## cubic thallous chloroplatinate (Fm-3m, cubic), (111)-oriented surface, top layer TlCl3, then Pt
r2SCAN+rVV10 results
specific surface energy: 0.2 J m-2

## monoclinic MoLaB3 (P21/m, monoclinic)
r2SCAN results
Mo NQCC (absolute value): 1.63 MHz
maximum molybdenum nuclear quadrupole resonance (NQR) frequency: 0.483 MHz

## orthorhombic PtRu2Ni (Pmm2, orthorhombic)
r2SCAN results
density of states at the Fermi level with spin-orbit coupling: 0.93 per eV per atom
atomisation energy per atom including spin-orbit effects: 5.45 eV atom⁻¹

## AgMn4Se8 (F-43m)
r2SCAN results
average volume per atom: 22 Å^3/atom

## Hf2ZrWN6 (Pmm2)
r2SCAN results
elastic shear modulus: 121 GPa
E-modulus: 317 GPa

## monoclinic ZrCrCa2O6 (P21/c, monoclinic)
r2SCAN+U results
mean Cr spin moment together with the spin it induces in its surroundings: 2 μB

## aluminium nitride, ruthenium interstitial (Ru_i)
HSE06 results
ZPL position for hole capture by a center of charge +1: 3.44 eV
⟨ħω⟩ (h⁺ capture, initial q = +1): 77 meV
spectral width of the emission at room temperature (h⁺ capture, initial q = +1): 0.72 eV

## trigonal NiCo2Ti3 (P-3m1, trigonal)
r2SCAN results
mean Bader charge on titanium atoms: 1.31 e
mean Bader charge on cobalt atoms: -1.30 e
mean Bader charge on nickel atoms: -1.32 e

## NaCl-type yttrium(III) phosphide, hole transport
r2SCAN+SOC results
remark: The undoped crystal's own electrons and holes change the coefficient by 10 μV/K or more up to 10²⁰ per cm³ at 300 K, up to 10²⁰ at 600 K and up to 10²¹ at 900 K, and the second set's often at heavier doping and lower temperature too. Those values, of which some even have their sign reversed, hang on the overlap, and on giving electrons and holes the same relaxation time. r2SCAN can close a real gap. HSE06 gives these bands no gap
S (600 K, doping 1e+18 cm⁻³): -12 uV/K
S (600 K, doping 1e+19 cm⁻³): -11 uV/K
S (600 K, doping 1e+20 cm⁻³): -7 uV/K
S (600 K, doping 1e+21 cm⁻³): 32 uV/K

## monoclinic C14H24CoN2O15As4 (C2/c, monoclinic)
LDA+U results
net magnetization: 0.1 μ_B/atom

## orthorhombic Sn6NiCo5 (Cmmm, orthorhombic)
r2SCAN results
density: 9.574 g cm⁻³
average nearest-neighbor distance ⟨dNN⟩: 2.695 Å
a-axis length: 4.440 Å
unit cell dimension b: 13.37 Å
unit-cell parameter c: 6.225 Å
average distance from the Sn site to its 8 nearest neighbors: 2.715 Å

## tetragonal PbSrBr4 (P4/mmm, tetragonal)
r2SCAN+rVV10 results
average volume per atom: 33 Å^3/atom

## trigonal Pd2LaSrP2 (P-3m1, trigonal)
r2SCAN results
λ_dip (reflectance): 430 nm
reflectance at the dip: 30 %

## tetragonal GaTi2Zr (P4/mmm, tetragonal)
r2SCAN results
optical absorption per unit volume of a small spherical particle in water between 400 and 700 nm: 14 μm²/μm³
optical absorption per unit volume of a small spherical particle in water between 700 and 1350 nm: 4.8 μm²/μm³

## triclinic NpAg2KCl8 (P-1, triclinic)
r2SCAN+rVV10 results
μ_Ag: -0.18 μB
μ_Np: 2.83 μB

## triclinic ZnIBr2 (P1, triclinic)
r2SCAN+rVV10 results
shortest Zn–Br bond length: 2.39 Å
shortest Zn–I bond length: 2.62 Å
I–I nearest-neighbor distance: 2.84 Å